DFT results

Crystal	Symmetry	Method	Remark	Result
delafossite CoPdO2	R-3m	LAK	-	unit cell volume (hexagonal axes) 130.0 Å³; number of atoms in the cell 12; volume per atom 10.83 Å³
Ti3NbRu3Co	P4mm, #99	DFT (LDA)	doubtful	unit cell volume (Z = 1) 109.7 Å³; volume per atom 13.71 Å³
Al(C4O4)(OH)·3H2O	P-1, #2	r2SCAN+rVV10	-	volume of the conventional unit cell 360.8 Å³; number of atoms in the cell 40
Ti2NiPdCu2In2	P-4m2, #115	DFT-r2SCAN	-	unit cell volume (8 atoms) 120.3 Å³; volume per atom 15.04 Å³
CsRb2BiF6	R3, #146	DFT-HSE06	-	volume of the conventional unit cell (hexagonal axes, 30 atoms) 725.7 Å³
BiSb3Te6	Cm, #8	r2SCAN+D3(BJ)	-	cell volume V (20 atoms) 678.0 Å³
BaCaTi2O6	R3, #146	DFT-r2SCAN	-	volume of the conventional unit cell (hexagonal axes) 368.4 Å³; number of atoms in the cell 30; volume per atom 12.28 Å³
PbHfS3	R-3, #148	DFT-PBEsol	-	unit cell volume (hexagonal axes) 732.8 Å³; number of atoms in the cell 30
Ga3Sn2	R-3m	DFT-r2SCAN	-	conventional cell volume (hexagonal axes) 337.4 Å³; number of formula units Z 3; volume per atom 22.49 Å³
MnIn7As8S32	I-4, #82	r2SCAN+rVV10	-	cell volume V 2408 Å³; number of atoms in the cell 96; volume per atom 25.08 Å³
η-MgZn2	P63/mmc	DFT-r2SCAN	-	unit cell volume 192.0 Å³; number of formula units Z 4
TaNb3Ru4	Cmmm, #65	DFT-PBE	-	volume of the unit cell (16 atoms) 255.1 Å³